First-principles data

Formula, Symmetry, System, Functional, Remark, Result, lab value
Ca2FeNbO6, "P2_1/c, no. 14", -, r²SCAN+U, -, upper limit of the phonon spectrum 791 cm⁻¹; mean vibrational frequency 337 cm⁻¹; Debye temperature θD from the average phonon frequency 646 K; widest gap in the phonon density of states 140 cm⁻¹; zero-point energy 62.6 meV per atom; constant-volume specific heat capacity at 298 K 0.606 J/(g K), -
AgZn3GaS5, "P1, no. 1", Ge dopant on a Ga site (GeGa), "the study of a defect (r²SCAN, against HSE06's band edges, with one trapped carrier's self-interaction removed)", -, "formation energy of the defect with the Fermi level at mid-gap, under growth conditions that favour it 0.41 eV", -
Mo3CrGa2C2, "P3m1, no. 156", -, r2SCAN, -, modulus of rigidity (G) 104 GPa; elastic modulus 264 GPa; Poisson's ratio (μ) 0.27; crystal density 8.08 g/cm³; hydrostatic bulk modulus 189 GPa; universal elastic anisotropy index 0.22, -
CoAg2Cu3(11-20) slab, "P-3m1, no. 164", film thickness 8.0 Å, HSE12s, doubtful: it includes the strain energy of another functional's geometry, surface energy γ 1.02 J/m^2, -
HfRuGe, "Pnma, no. 62", (100) in-plane biaxial strain of +0.5%, PBEsol, -, mean atomic volume 16.2 Å³ per atom, -
RbKPuCl6, Cc, -, r²SCAN+U, -, EFG tensor eigenvalue Vzz for Rb -1.01 ×10²¹ V/m²; electric field gradient asymmetry η at the rubidium nucleus 0.86; absolute value of the nuclear quadrupole coupling constant of rubidium 3.26 MHz; highest ν_NQR(Rb) 1.82 MHz; EFG tensor eigenvalue Vzz for K 0.65 ×10²¹ V/m²; electric field gradient asymmetry η at the potassium nucleus 0.86, -
La3GaO6, "Cmc2_1, no. 36", "antisite Ga on the La sublattice (GaLa), site multiplicity 8, Wyckoff letter b, coordinates 0.19, 0.39, 0.04", r²SCAN with HSE06 band edges, further charges may be stable, FWHM at 300 K of the luminescence from hole capture by a centre of charge -2 0.69 eV, -
Pt6ZnBi, P4/mmm, -, r2SCAN, -, interband ε2 at 3 eV 22; interband ε2 at 5 eV 6.7, -
1L-BiOCl/1L-MoSeTe, -, -, r²SCAN+rVV10 with HSE06 band edges, this method failed a lab check: barrier for holes, valence band offset Ev(MoSeTe) − Ev(BiOCl) 3.20 eV, -
AuZn13, C2/m, -, r2SCAN, -, interband ε2 at 3 eV 13; interband ε2 at 5 eV 2.1, -
Th6Mn23-type Yb6Fe23, -, -, r2SCAN, -, Re εr at 633 nm wavelength -1.0; ε″(633 nm) 19, -
YRu4Sb12, "Im-3, no. 204", -, r2SCAN, -, N(EF) including spin-orbit coupling 0.53 per eV per atom, -
SrPbGeO4, "P2_12_12_1, no. 19", -, r2SCAN, -, Ge 4p orbital occupancy per atom 1.0; centroid of the occupied Ge 4p PDOS (E_VBM = 0) -3.60 eV; O 2p orbital occupancy per atom 5.1; centroid of the occupied O 2p PDOS (E_VBM = 0) -1.95 eV, -
C12H10Li2O6, "C2/c, no. 15", -, r²SCAN+rVV10, -, crystal density 1.52 g/cm³, -
NiAl (110)/rutile-type SnO2 (101), -, -, r²SCAN+rVV10, the interface didn't stay intact, equilibrium interfacial distance d0 1.01 angstrom, -
D019 Mg0.25Cd0.75, -, -, r2SCAN, -, magnetic moment 0.00 μB per atom, -
Mn3Ir4Al, "Pmmm, no. 47", -, r2SCAN, -, magnetic moment 0.00 μB per atom, -
CsPSeS2, Immm, -, r²SCAN+rVV10, -, EFG tensor eigenvalue Vzz for Se -48.8 ×10²¹ V/m²; electric field gradient asymmetry η at the selenium nucleus 0.46; EFG tensor eigenvalue Vzz for S 18.9 ×10²¹ V/m²; electric field gradient asymmetry η at the sulfur nucleus 0.15; absolute value of the nuclear quadrupole coupling constant of sulfur 31.7 MHz; highest ν_NQR(S) 15.9 MHz, -
DyPt2Si, Pnma, -, r2SCAN, -, density of states at the Fermi level 0.36 per eV per atom, -
Pd4CuAgAu2, "P4/mmm, no. 123", -, r2SCAN, -, volume-normalized absorption cross section of a small nanosphere in water (400–700 nm) 21 μm²/μm³; volume-normalized absorption cross section of a small nanosphere in water (700–1350 nm) 5.1 μm²/μm³, -
Mn2RhPb, "I-4m2, no. 119", -, PBEsol+DMFT at 600 K with a fixed double counting, -, "percentage of magnetic-ion-derived states at the poorer edge of the DMFT gap Eg, reported as 0 if Eg is zero or set by a wide band 0.00 %; DMFT lasting moment m averaged over the Mn sites 3.67 μ_B", -
Ti4Ta2In3C3, C2/c, -, r2SCAN, -, mean atomic volume 15.2 Å³ per atom, -
ordered Zr0.5Ti1.5N2O, "Amm2, no. 38", -, r2SCAN, -, average distance d_avg from Ti to the 5 nearest atoms 1.978 angstrom, -
fct CoPt, -, (001) in-plane biaxial strain of -1.5%, HSE03, -, theoretical bandgap 0.00 eV, "unstrained CoPt (phase not stated): band gap = 0 eV (metallic, no gap)"